Calculated properties

With r2SCAN meta-GGA, we obtain for Ca2AgIn3 [Pmm2] an energy above the hull (EAH) of 23 meV/atom, a cohesive energy (E_coh) of 2.87 eV/atom, a total density of states (TDOS) at EF of 0.36 per eV per atom, a Sommerfeld constant without mass enhancement of 5.04 mJ/(mol K²) and a mass density of 5.71 g/cm3.
Calculations on Hf2Ir3Al [P63/mmc] with r2SCAN meta-GGA yield an energy above the hull (EAH) of 87 meV/atom, a cohesive energy (E_coh) of 7.26 eV/atom, a total density of states (TDOS) at EF of 0.66 per eV per atom, a Sommerfeld constant without mass enhancement of 9.30 mJ/(mol K²), a mass density of 16.3 g/cm3 and a formation energy per atom including spin-orbit coupling of -0.982 eV/atom.
Calculations on SrPt2Ga4 [Pnma] with r2SCAN meta-GGA yield an energy above the hull (EAH) of 50 meV/atom, a cohesive energy (E_coh) of 4.23 eV/atom, a total density of states (TDOS) at EF of 0.37 per eV per atom, a Sommerfeld constant without mass enhancement of 6.16 mJ/(mol K²), a mass density of 9.82 g/cm3 and a formation energy per atom including spin-orbit coupling of -0.716 eV/atom.
Calculations on Zr2Ru5B2P [P4/mbm] with r2SCAN meta-GGA yield an energy above the hull (EAH) of 0.0 meV/atom, a cohesive energy (E_coh) of 6.60 eV/atom, a total density of states (TDOS) at EF of 0.35 per eV per atom, a Sommerfeld constant without mass enhancement of 8.1 mJ/(mol K²) and a mass density of 9.50 g/cm3.
Calculations on ScHf2Zn3 [P4/mmm] with r2SCAN meta-GGA yield an energy above the hull (EAH) of 21 meV/atom, a cohesive energy (E_coh) of 3.81 eV/atom, a total density of states (TDOS) at EF of 0.64 per eV per atom, a Sommerfeld constant without mass enhancement of 9.00 mJ/(mol K²), a mass density of 9.26 g/cm3 and a formation energy per atom including spin-orbit coupling of -0.285 eV/atom.
Calculations on VPd2Pt6 [C2/m] with r2SCAN meta-GGA yield an energy above the hull (EAH) of 58 meV/atom, a cohesive energy (E_coh) of 5.45 eV/atom, a total density of states (TDOS) at EF of 1.07 per eV per atom, a Sommerfeld constant without mass enhancement of 22.59 mJ/(mol K²), a mass density of 17.68 g/cm3 and a formation energy per atom including spin-orbit coupling of -0.222 eV/atom.
Calculations on Sr2Ir4Ga3Sn [P-4m2] with r2SCAN meta-GGA yield an energy above the hull (EAH) of 53 meV/atom, a cohesive energy (E_coh) of 4.97 eV/atom, a total density of states (TDOS) at EF of 0.40 per eV per atom, a Sommerfeld constant without mass enhancement of 9.4 mJ/(mol K²), a mass density of 10.66 g/cm3 and a formation energy per atom including spin-orbit coupling of -0.561 eV/atom.
Calculations on BaAgAuZn [R3m] with r2SCAN meta-GGA yield an energy above the hull (EAH) of 48 meV/atom, a cohesive energy (E_coh) of 2.88 eV/atom, a total density of states (TDOS) at EF of 0.46 per eV per atom, a Sommerfeld constant without mass enhancement of 4.36 mJ/(mol K²), a mass density of 8.16 g/cm3 and a formation energy per atom including spin-orbit coupling of -0.431 eV/atom.
With r2SCAN meta-GGA, we obtain for Ta3Fe8Ga [P3m1] an energy above the hull (EAH) of 60 meV/atom, a cohesive energy (E_coh) of 5.40 eV/atom, a total density of states (TDOS) at EF of 0.56 per eV per atom, a Sommerfeld constant without mass enhancement of 15.8 mJ/(mol K²), a mass density of 11.11 g/cm3 and a formation energy per atom including spin-orbit coupling of -0.070 eV/atom.
With r2SCAN+rVV10, we obtain for Mn2Te2S [R-3m] an energy above the hull (EAH) of 94 meV/atom, a cohesive energy (E_coh) of 3.60 eV/atom, a total density of states (TDOS) at EF of 0.32 per eV per atom, a Sommerfeld constant without mass enhancement of 3.75 mJ/(mol K²), a mass density of 5.69 g/cm3 and a formation energy per atom including spin-orbit coupling of -0.592 eV/atom.
With r2SCAN meta-GGA, we obtain for La6In5Ga [Cmmm] an energy above the hull (EAH) of 35 meV/atom, a cohesive energy (E_coh) of 3.83 eV/atom, a total density of states (TDOS) at EF of 0.44 per eV per atom, a Sommerfeld constant without mass enhancement of 12.4 mJ/(mol K²) and a mass density of 6.74 g/cm3.
Calculations on Sc2FeAgC [P4/mmm] with r2SCAN meta-GGA yield an energy above the hull (EAH) of 29 meV/atom, a cohesive energy (E_coh) of 5.02 eV/atom, a total density of states (TDOS) at EF of 0.34 per eV per atom, a Sommerfeld constant without mass enhancement of 4.00 mJ/(mol K²) and a mass density of 5.61 g/cm3.